Crystal & Space group & Method & Computed excess of the least direct gap over the band gap, by the optimally tuned hybrid [eV] \\
\hline
AlAsSe₃ & C2/m & an optimally tuned hybrid (PBE-based, with a spin-orbit correction) & 0.30 \\